Computed values

Mg2SiO4 (magnesium orthosilicate) in I-42d; PET-OMat-S (machine-learned potential); isotropic average of the lattice thermal conductivity tensor at room temperature 11.63 W m-1 K-1; basal-plane (⊥ c) lattice thermal conductivity at room temperature 11.04 W m-1 K-1; c-axis lattice thermal conductivity at room temperature 12.79 W m-1 K-1; isotropic average of the lattice thermal conductivity tensor at room temperature in the absence of isotopic disorder 11.77 W m-1 K-1; vs experimental value: Mg2SiO4 (Pnma): thermal conductivity = 0.034 W/(cm K), or 3.4 W/(m K) (ceramic, 298 K, sintered, bulk density 2.8 g/cm3); Mg2SiO4 (forsterite, Pnma): thermal conductivity = 3 W/(m K) (ceramic, 298 K), thermal conductivity = 3.3 W/(m K) (ceramic)
diamond-cubic germanium; DFT-PBEsol; isotropic average of the lattice thermal conductivity tensor at room temperature 51.20 W m-1 K-1; isotropic average of the lattice thermal conductivity tensor at room temperature in the absence of isotopic disorder 56.84 W m-1 K-1; vs experimental value: thermal conductivity = 63 W/(m K) (fcc, 293 K)
Y2O2Se (yttrium oxyselenide) in P-3m1, uniaxial strain ε = -2% along [11-20]; PET-OMAD-S (machine-learned potential); isotropic average of the lattice thermal conductivity tensor at room temperature 15.10 W m-1 K-1; basal-plane (⊥ c) lattice thermal conductivity at room temperature 16.05 W m-1 K-1; c-axis lattice thermal conductivity at room temperature 13.22 W m-1 K-1; isotropic average of the lattice thermal conductivity tensor at room temperature in the absence of isotopic disorder 15.68 W m-1 K-1
InTaO4 (indium tantalate) in Cmmm; DFT-PBEsol; isotropic average of the lattice thermal conductivity tensor at room temperature 14.12 W m-1 K-1; isotropic average of the lattice thermal conductivity tensor at room temperature in the absence of isotopic disorder 14.13 W m-1 K-1
B3As2Sb in Imm2; PET-MAD-S 1.6 (machine-learned potential); isotropic average of the lattice thermal conductivity tensor at room temperature 237.0 W m-1 K-1; isotropic average of the lattice thermal conductivity tensor at room temperature in the absence of isotopic disorder 283.9 W m-1 K-1